Computed values

* Zn₁₅Cu₂Ca₂ (R-3m, rhombohedral), neutral missing Zn atom (VZn), 18f position, fractional coordinates 0.29, 0, 0, zinc-rich environment: r²SCAN formation energy before relaxation 0.95 eV, change in total magnetic moment 0.0 μ_B